DFT results

According to r²SCAN, B3 BeSe has an a-axis lattice thermal conductivity at 300 K (r2SCAN, phonon BTE) of 99.84 W/m·K, a r2SCAN lattice thermal conductivity κ_L in the b direction at 300 K from the phonon Boltzmann equation of 99.84 W/m·K, a lattice thermal conductivity κ_L in the c direction at 300 K from the phonon BTE with the r2SCAN functional of 99.84 W/m·K, a Λ at κ_cum/κ_L = 0.5 (r2SCAN phonon BTE, 300 K) of 123.9 nm, a Tr(κ_L)/3 of the isotopically pure material at 300 K (BTE, r2SCAN functional) of 238.36 W/m·K and a 4-phonon to total scattering rate ratio for heat-carrying modes (phonon BTE, r2SCAN, 300 K) of 7.9 %.

According to r²SCAN+rVV10, MgZn₂Te₃ in #44 has an a-axis lattice thermal conductivity at 300 K (r2SCAN, phonon BTE) of 14.38 W/m·K, a r2SCAN lattice thermal conductivity κ_L in the b direction at 300 K from the phonon Boltzmann equation of 12.91 W/m·K, a lattice thermal conductivity κ_L in the c direction at 300 K from the phonon BTE with the r2SCAN functional of 12.90 W/m·K, a Λ at κ_cum/κ_L = 0.5 (r2SCAN phonon BTE, 300 K) of 378.0 nm, a Tr(κ_L)/3 of the isotopically pure material at 300 K (BTE, r2SCAN functional) of 13.83 W/m·K and a 4-phonon to total scattering rate ratio for heat-carrying modes (phonon BTE, r2SCAN, 300 K) of 20.7 %.

At the r²SCAN level, BeZnSi₂P₄ in #82 shows an a-axis lattice thermal conductivity at 300 K (r2SCAN, phonon BTE) of 40.56 W/m·K, a r2SCAN lattice thermal conductivity κ_L in the b direction at 300 K from the phonon Boltzmann equation of 40.56 W/m·K, a lattice thermal conductivity κ_L in the c direction at 300 K from the phonon BTE with the r2SCAN functional of 37.65 W/m·K, a Λ at κ_cum/κ_L = 0.5 (r2SCAN phonon BTE, 300 K) of 501.6 nm, a Tr(κ_L)/3 of the isotopically pure material at 300 K (BTE, r2SCAN functional) of 42.39 W/m·K and a 4-phonon to total scattering rate ratio for heat-carrying modes (phonon BTE, r2SCAN, 300 K) of 4.7 %.

At the r²SCAN+rVV10 level, PbSb₂Te₄ in #166 shows an a-axis lattice thermal conductivity at 300 K (r2SCAN, phonon BTE) of 1.31 W/m·K, a r2SCAN lattice thermal conductivity κ_L in the b direction at 300 K from the phonon Boltzmann equation of 1.31 W/m·K, a lattice thermal conductivity κ_L in the c direction at 300 K from the phonon BTE with the r2SCAN functional of 0.56 W/m·K, a Λ at κ_cum/κ_L = 0.5 (r2SCAN phonon BTE, 300 K) of 8.9 nm, a Tr(κ_L)/3 of the isotopically pure material at 300 K (BTE, r2SCAN functional) of 1.06 W/m·K and a 4-phonon to total scattering rate ratio for heat-carrying modes (phonon BTE, r2SCAN, 300 K) of 11.0 %.

According to r²SCAN+rVV10, SrCdSnSe₄ in #40 has an a-axis lattice thermal conductivity at 300 K (r2SCAN, phonon BTE) of 0.93 W/m·K, a r2SCAN lattice thermal conductivity κ_L in the b direction at 300 K from the phonon Boltzmann equation of 0.83 W/m·K, a lattice thermal conductivity κ_L in the c direction at 300 K from the phonon BTE with the r2SCAN functional of 1.25 W/m·K, a Λ at κ_cum/κ_L = 0.5 (r2SCAN phonon BTE, 300 K) of 31.7 nm, a Tr(κ_L)/3 of the isotopically pure material at 300 K (BTE, r2SCAN functional) of 1.01 W/m·K and a 4-phonon to total scattering rate ratio for heat-carrying modes (phonon BTE, r2SCAN, 300 K) of 10.0 %.

According to r²SCAN+rVV10, monoclinic Bi₂O₃ has an a-axis lattice thermal conductivity at 300 K (r2SCAN, phonon BTE) of 2.39 W/m·K, a r2SCAN lattice thermal conductivity κ_L in the b direction at 300 K from the phonon Boltzmann equation of 1.70 W/m·K, a lattice thermal conductivity κ_L in the c direction at 300 K from the phonon BTE with the r2SCAN functional of 2.18 W/m·K, a Λ at κ_cum/κ_L = 0.5 (r2SCAN phonon BTE, 300 K) of 17.7 nm, a Tr(κ_L)/3 of the isotopically pure material at 300 K (BTE, r2SCAN functional) of 2.13 W/m·K and a 4-phonon to total scattering rate ratio for heat-carrying modes (phonon BTE, r2SCAN, 300 K) of 9.2 %.

According to r²SCAN, In₇Te₁₀ in #155 has an a-axis lattice thermal conductivity at 300 K (r2SCAN, phonon BTE) of 0.57 W/m·K, a r2SCAN lattice thermal conductivity κ_L in the b direction at 300 K from the phonon Boltzmann equation of 0.57 W/m·K, a lattice thermal conductivity κ_L in the c direction at 300 K from the phonon BTE with the r2SCAN functional of 0.87 W/m·K, a Λ at κ_cum/κ_L = 0.5 (r2SCAN phonon BTE, 300 K) of 78.6 nm, a Tr(κ_L)/3 of the isotopically pure material at 300 K (BTE, r2SCAN functional) of 0.67 W/m·K and a 4-phonon to total scattering rate ratio for heat-carrying modes (phonon BTE, r2SCAN, 300 K) of 22.7 %.

According to r²SCAN+rVV10, BaCa₂Sb₂ in #164 has an a-axis lattice thermal conductivity at 300 K (r2SCAN, phonon BTE) of 3.27 W/m·K, a r2SCAN lattice thermal conductivity κ_L in the b direction at 300 K from the phonon Boltzmann equation of 3.27 W/m·K, a lattice thermal conductivity κ_L in the c direction at 300 K from the phonon BTE with the r2SCAN functional of 3.63 W/m·K, a Λ at κ_cum/κ_L = 0.5 (r2SCAN phonon BTE, 300 K) of 33.9 nm, a Tr(κ_L)/3 of the isotopically pure material at 300 K (BTE, r2SCAN functional) of 3.42 W/m·K and a 4-phonon to total scattering rate ratio for heat-carrying modes (phonon BTE, r2SCAN, 300 K) of 9.9 %.

At the r²SCAN level, Ca4ZrTi3Ge4O20 in P-1 shows an a-axis lattice thermal conductivity at 300 K (r2SCAN, phonon BTE) of 2.56 W/m·K, a r2SCAN lattice thermal conductivity κ_L in the b direction at 300 K from the phonon Boltzmann equation of 3.16 W/m·K, a lattice thermal conductivity κ_L in the c direction at 300 K from the phonon BTE with the r2SCAN functional of 2.74 W/m·K, a Λ at κ_cum/κ_L = 0.5 (r2SCAN phonon BTE, 300 K) of 13.2 nm, a Tr(κ_L)/3 of the isotopically pure material at 300 K (BTE, r2SCAN functional) of 2.79 W/m·K and a 4-phonon to total scattering rate ratio for heat-carrying modes (phonon BTE, r2SCAN, 300 K) of 13.1 %.

According to r²SCAN, defect chalcopyrite MnGa₂Se₄ (remark: without scattering by spins) has an a-axis lattice thermal conductivity at 300 K (r2SCAN, phonon BTE) of 5.67 W/m·K, a r2SCAN lattice thermal conductivity κ_L in the b direction at 300 K from the phonon Boltzmann equation of 5.67 W/m·K, a lattice thermal conductivity κ_L in the c direction at 300 K from the phonon BTE with the r2SCAN functional of 8.05 W/m·K, a Tr(κ_L)/3 of the isotopically pure material at 300 K (BTE, r2SCAN functional) of 6.59 W/m·K and a maximum directional lattice thermal conductivity at 300 K from the Boltzmann transport equation with r2SCAN of 8.05 W/m·K.

According to r²SCAN, ordered AuGa₀.₅Al₀.₅O₂ in #164 has an a-axis lattice thermal conductivity at 300 K (r2SCAN, phonon BTE) of 25.86 W/m·K, a r2SCAN lattice thermal conductivity κ_L in the b direction at 300 K from the phonon Boltzmann equation of 25.86 W/m·K, a lattice thermal conductivity κ_L in the c direction at 300 K from the phonon BTE with the r2SCAN functional of 27.05 W/m·K, a Λ at κ_cum/κ_L = 0.5 (r2SCAN phonon BTE, 300 K) of 55.0 nm, a Tr(κ_L)/3 of the isotopically pure material at 300 K (BTE, r2SCAN functional) of 26.38 W/m·K and a 4-phonon to total scattering rate ratio for heat-carrying modes (phonon BTE, r2SCAN, 300 K) of 11.0 %.

At the r²SCAN+rVV10 level, InSnTe in #166 shows an a-axis lattice thermal conductivity at 300 K (r2SCAN, phonon BTE) of 6.09 W/m·K, a r2SCAN lattice thermal conductivity κ_L in the b direction at 300 K from the phonon Boltzmann equation of 6.09 W/m·K, a Λ at κ_cum/κ_L = 0.5 (r2SCAN phonon BTE, 300 K) of 81.8 nm, a Tr(κ_L)/3 of the isotopically pure material at 300 K (BTE, r2SCAN functional) of 4.54 W/m·K, a 4-phonon to total scattering rate ratio for heat-carrying modes (phonon BTE, r2SCAN, 300 K) of 15.0 % and a maximum directional lattice thermal conductivity at 300 K from the Boltzmann transport equation with r2SCAN of 6.09 W/m·K.